1. Cs3K2AuSb2 in No. 166: r²SCAN+rVV10 shifted to the HSE06 gap refractive index perpendicular to the c axis at 589 nm 2.93, refractive index along the c axis at 589 nm 3.92